With r2SCAN+U+rVV10, we obtain for RbKFeCl4 [P21] a me* (DOS) of 25 mₑ, an effective density of states in the conduction band at room temperature of 3.2e+21 per cm³, an E(next same-spin CB) − E(lowest CB) of 0.28 eV, a hole effective mass mp* of 21 mₑ, a density-of-states mass md* for holes of 11 mₑ and an effective density of states in the valence band at room temperature of 9.4e+20 per cm³.
Calculations on Rb2RhTe3O12 [#166] with r2SCAN yield a me* (DOS) of 8.5 mₑ, an effective density of states in the conduction band at room temperature of 6.2e+20 per cm³, an E(next same-spin CB) − E(lowest CB) of 1.36 eV, a hole effective mass mp* of 2.6 mₑ, a density-of-states mass md* for holes of 3.3 mₑ and an effective density of states in the valence band at room temperature of 1.5e+20 per cm³.
With r2SCAN, we obtain for Sr6PbO8 [Fm-3m] a me* (DOS) of 0.42 mₑ, an effective density of states in the conduction band at room temperature of 6.8e+18 per cm³, an energy of the next conduction band above the lowest one of 2.51 eV, a hole effective mass mp* of 5.5 mₑ, a density-of-states mass md* for holes of 10 mₑ and an effective density of states in the valence band at room temperature of 8.3e+20 per cm³.
With r2SCAN, we obtain for CaScNpO6 [#163] a me* (DOS) of 28 mₑ, an effective density of states in the conduction band at room temperature of 3.7e+21 per cm³, an energy of the next conduction band above the lowest one of 0.00 eV, a hole effective mass mp* of 3.6 mₑ, a density-of-states mass md* for holes of 3.6 mₑ and an effective density of states in the valence band at room temperature of 1.7e+20 per cm³.
With r2SCAN+U, we obtain for wolframite-type FeNbO4 a me* (DOS) of 14 mₑ, an effective density of states in the conduction band at room temperature of 1.3e+21 per cm³, an E(next same-spin CB) − E(lowest CB) of 0.00 eV, a hole effective mass mp* of 2.4 mₑ, a density-of-states mass md* for holes of 4.2 mₑ and an effective density of states in the valence band at room temperature of 2.2e+20 per cm³.
With r2SCAN+U+rVV10, we obtain for Rb4MnBr6 [R-3c] a me* (DOS) of 0.38 mₑ, an effective density of states in the conduction band at room temperature of 5.8e+18 per cm³, an E(next same-spin CB) − E(lowest CB) of 0.33 eV, a hole effective mass mp* of 5.1 mₑ, a density-of-states mass md* for holes of 7.7 mₑ and an effective density of states in the valence band at room temperature of 5.4e+20 per cm³.
Calculations on Tl3ErBr6 [#5] with r2SCAN+rVV10 yield a me* (DOS) of 0.69 mₑ, an effective density of states in the conduction band at room temperature of 1.4e+19 per cm³, an energy of the next conduction band above the lowest one of 0.89 eV, a hole effective mass mp* of 1.2 mₑ, a density-of-states mass md* for holes of 1.7 mₑ and an effective density of states in the valence band at room temperature of 5.7e+19 per cm³.
Calculations on Ac2NiSnO6 [P21/c] with r2SCAN+U yield a me* (DOS) of 1.5 mₑ, an effective density of states in the conduction band at room temperature of 4.7e+19 per cm³, an E(next same-spin CB) − E(lowest CB) of 0.01 eV, a hole effective mass mp* of 1.1 mₑ, a density-of-states mass md* for holes of 2.3 mₑ and an effective density of states in the valence band at room temperature of 9e+19 per cm³.
With r2SCAN, we obtain for RbPaWO6 [#74] a me* (DOS) of 1.8 mₑ, an effective density of states in the conduction band at room temperature of 6.1e+19 per cm³, an energy of the next conduction band above the lowest one of 0.06 eV, a hole effective mass mp* of 4.8 mₑ, a density-of-states mass md* for holes of 4.8 mₑ and an effective density of states in the valence band at room temperature of 2.6e+20 per cm³.
With r2SCAN, we obtain for SrLa2P2N6 [#2] a me* (DOS) of 0.69 mₑ, an effective density of states in the conduction band at room temperature of 1.4e+19 per cm³, an energy of the next conduction band above the lowest one of 0.70 eV, a hole effective mass mp* of 1.3 mₑ, a density-of-states mass md* for holes of 2.4 mₑ and an effective density of states in the valence band at room temperature of 9.3e+19 per cm³.
With r2SCAN+U, we obtain for FrNiAlF6 [#74] a me* (DOS) of 34 mₑ, an effective density of states in the conduction band at room temperature of 4.9e+21 per cm³, an E(next same-spin CB) − E(lowest CB) of 0.13 eV, a hole effective mass mp* of 5.3 mₑ, a density-of-states mass md* for holes of 9.2 mₑ and an effective density of states in the valence band at room temperature of 7e+20 per cm³.
With r2SCAN, we obtain for RaAmO3 [#167] a me* (DOS) of 3.1 mₑ, an effective density of states in the conduction band at room temperature of 1.4e+20 per cm³, an E(next same-spin CB) − E(lowest CB) of 0.17 eV, a hole effective mass mp* of 3.8 mₑ, a density-of-states mass md* for holes of 11 mₑ and an effective density of states in the valence band at room temperature of 8.6e+20 per cm³.